Computed values

Formula, Space group, Case, Theory, Remark, Formation energy with Fermi level in mid gap [eV]
alpha-BaZn2As2, Pnma, "Zn on As's site, site 4c at 0.48 0.25 0.66, in the growth that favours it most", r2SCAN with HSE06 band edges, further charges may be stable, 1.47
hexagonal ZrK2Si3O9, P6_3/m, "point defect V_{O}, lattice site 6h, frac. coords 0.48 0.39 0.25, in the growth limit where the defect forms most readily", r2SCAN with HSE06 band edges, -, 1.16
monoclinic Y2O3, C2/m, "Zr on Y's site, site 4i at 0.47 0 0.19, in the growth that favours it most", r2SCAN with HSE06 band edges, further charges may be stable, -1.29
defect chalcopyrite Al2CdTe4, I-4, "point defect Al_{i}, at the defect's most favorable μ limit", r2SCAN+rVV10 with HSE06 band edges, further charges may be stable, 2.05